formula & space group & method & calculated minimum direct energy gap [eV] \\
\hline
Br6 Re1 Tl2 & Fm-3m & DFT-HSE06 & 2.74 \\